Sn(110) [I4$_{1}$/amd]/Sr$_{3}$P$_{2}$O$_{8}$(01-15) [R-3m] interface; r2SCAN+rVV10 (remark: this method failed a lab check: work of separation); interfacial work of separation 0.42 J/m^2
SnF$_{4}$(001) [I4/mmm]/Ba$_{3}$Nb$_{2}$O$_{8}$(01-12) [R-3m] interface; r2SCAN+rVV10; interfacial work of separation 0.977 J/m^2; shortest interfacial contact distance 1.95 Å; interface dipole barrier 2.08 eV
Sc$_{6}$BTe$_{5}$ in C2/m, monoclinic; DFT (r2SCAN); average QTAIM charge of Sc 1.55 e; average QTAIM charge of B -2.57 e; average QTAIM charge of Te -1.35 e
YLaTe$_{3}$ in Cmcm, orthorhombic, F$_{\mathrm{Te}}$, 8f position, fractional coordinates 0, 0.35, 0.56, synthesis conditions most favouring the defect; r2SCAN+rVV10 with HSE06 band edges; formation energy (E$_{F}$ = E$_{g}$/2) 0.94 eV
CuSbO3F in P-1; DFT (r2SCAN); E above hull 112 meV atom⁻¹; cohesive energy per atom 4.00 eV per atom; ρ 5.78 g/cm3; E$_{form}$ (SOC) -1.357 eV per atom
NbTaSn$_{2}$Te$_{4}$ in P-6m2, hexagonal; r2SCAN+rVV10; density of states at the Fermi level 0.49 per eV per atom
Ta5Ni4P4 in I4/m, (100) surface, ending in half a plane of Ta over P; DFT (r2SCAN); displacement of surface tantalum atoms away from the middle of the slab -0.20 Å
LaPd4Al8 in I4/mmm; DFT (r2SCAN); absolute value of eQV_zz/h at the palladium nucleus 90.2 MHz; highest nuclear quadrupole resonance frequency of palladium 26.3 MHz
Be$_{4}$P$_{6}$S$_{18}$ in C2/m, monoclinic; r2SCAN+rVV10 shifted to the HSE06 gap; energy at which direct absorption first reaches 1 per micrometre 3.13 eV; theoretical optical absorption onset relative to E$_{g}$ 0.37 eV; energy at which direct absorption first reaches 10 per micrometre 3.80 eV; direct optical absorption coefficient α at λ = 589 nm 0.00 per μm; maximum theoretical PV efficiency for a 0.5-micrometer-thick absorber (direct absorption only) 3.5 %
ZrHg$_{3}$Te$_{2}$Cl$_{6}$ in P2$_{1}$/c, monoclinic; r2SCAN+rVV10; formation energy per atom -1.3 eV per atom
RuNb$_{3}$ in Fm-3m, cubic, at 5 gigapascals; OFR2; V/N 16 Å3/atom
Bi$_{2}$Sr$_{6}$AsN in P2$_{1}$/c, monoclinic; r2SCAN shifted to the HSE06 gap+SOC; index of refraction along b at a wavelength of 589 nm 3.65; refractive index at 589 nm in a direction 53° from the a axis 3.67; n(589 nm) at 18° from c 3.75
ZnCd$_{2}$O$_{3}$ in Imm2, orthorhombic, N$_{\mathrm{O}}$, 2b position, fractional coordinates 0, 0.5, 0.72; r2SCAN with HSE06 band edges (remark: further charges may be stable); number of unpaired spins in charge state +2 1; number of unpaired spins in charge state +1 2; number of unpaired spins in charge state 0 1
V$_{2}$NbTaO$_{6}$ in R3, rhombohedral; r2SCAN+U; Ta-site V$_{zz}$ -8.60 ×10²¹ V/m²; electric field gradient asymmetry η at the tantalum nucleus 0.19; absolute value of eQV_zz/h at the tantalum nucleus 659 MHz; highest nuclear quadrupole resonance frequency of tantalum 141 MHz; Nb-site V$_{zz}$ -8.50 ×10²¹ V/m²; electric field gradient asymmetry η at the niobium nucleus 0.28
Zn$_{15}$Mg$_{2}$Ba$_{2}$ in R-3m, rhombohedral; DFT (r2SCAN); average QTAIM charge of Ba 1.09 e; average QTAIM charge of Mg 1.49 e; average QTAIM charge of Zn -0.34 e
ordered Hf$_{0.5}$Ti$_{0.5}$N in P-3m1, trigonal; PET-MAD-S 1.6 (machine-learned potential); lowest q = 0 optical phonon frequency ν$_{opt}$ (minus sign if imaginary) 77.93 1/cm